[HSE06+SOC] Ag2In2SiS6 (space group Cc, #9), holes: Seebeck coefficient (1e+18 cm⁻³ doping, 300 K) = 529 μV K⁻¹, Seebeck coefficient (1e+19 cm⁻³ doping, 300 K) = 334 μV K⁻¹, Seebeck coefficient (1e+20 cm⁻³ doping, 300 K) = 163 μV K⁻¹, Seebeck coefficient (1e+21 cm⁻³ doping, 300 K) = 81 μV K⁻¹
[HSE06+SOC] ordered Sr0.5Ca0.5S3 (space group C2, #5), holes: Seebeck coefficient (1e+18 cm⁻³ doping, 300 K) = 460 μV K⁻¹, Seebeck coefficient (1e+19 cm⁻³ doping, 300 K) = 266 μV K⁻¹, Seebeck coefficient (1e+20 cm⁻³ doping, 300 K) = 101 μV K⁻¹, Seebeck coefficient (1e+21 cm⁻³ doping, 300 K) = 26 μV K⁻¹
[HSE06+SOC] Y2ZnO4 (space group C2/m, #12), electron transport: Seebeck coefficient (1e+18 cm⁻³ doping, 300 K) = -416 μV K⁻¹, Seebeck coefficient (1e+19 cm⁻³ doping, 300 K) = -225 μV K⁻¹, Seebeck coefficient (1e+20 cm⁻³ doping, 300 K) = -75 μV K⁻¹
[HSE06+SOC] Sr3Lu4O9 (space group R3, #146), electron transport: Seebeck coefficient (1e+18 cm⁻³ doping, 300 K) = -381 μV K⁻¹, Seebeck coefficient (1e+19 cm⁻³ doping, 300 K) = -192 μV K⁻¹, Seebeck coefficient (1e+20 cm⁻³ doping, 300 K) = -58 μV K⁻¹
[HSE06+SOC] SiP2Se6 (space group R3, #146), electron transport: Seebeck coefficient (1e+18 cm⁻³ doping, 300 K) = -320 μV K⁻¹, Seebeck coefficient (1e+19 cm⁻³ doping, 300 K) = -142 μV K⁻¹, Seebeck coefficient (1e+20 cm⁻³ doping, 300 K) = -40 μV K⁻¹, Seebeck coefficient (1e+21 cm⁻³ doping, 300 K) = -68 μV K⁻¹
[r²SCAN+SOC] NaInO2 (space group R-3m), holes: Seebeck coefficient (1e+18 cm⁻³ doping, 300 K) = 840 μV K⁻¹, Seebeck coefficient (1e+19 cm⁻³ doping, 300 K) = 642 μV K⁻¹, Seebeck coefficient (1e+20 cm⁻³ doping, 300 K) = 444 μV K⁻¹, Seebeck coefficient (1e+21 cm⁻³ doping, 300 K) = 253 μV K⁻¹
[HSE06+SOC] Bi4GeS7 (space group Cm), electrons: Seebeck coefficient (1e+18 cm⁻³ doping, 300 K) = -331 μV K⁻¹, Seebeck coefficient (1e+19 cm⁻³ doping, 300 K) = -153 μV K⁻¹, Seebeck coefficient (1e+20 cm⁻³ doping, 300 K) = -47 μV K⁻¹
[HSE06+SOC] Li2Nb4O11 (space group C2/c), electrons: Seebeck coefficient (1e+18 cm⁻³ doping, 300 K) = -632 μV K⁻¹, Seebeck coefficient (1e+19 cm⁻³ doping, 300 K) = -434 μV K⁻¹, Seebeck coefficient (1e+20 cm⁻³ doping, 300 K) = -241 μV K⁻¹, Seebeck coefficient (1e+21 cm⁻³ doping, 300 K) = -67 μV K⁻¹